Cs6AuH3F2 in C2/m by r2SCAN+rVV10 -> hole effective mass along the b axis 0.66 m₀, hole eff. mass (c direction) 0.93 m₀, mh* normal to the bc plane 6.0 m₀
V₂FeAg₂KO₈ in P-3, trigonal by r2SCAN+U -> in-plane (ab) hole effective mass 3.7 m₀, hole eff. mass (c direction) 43 m₀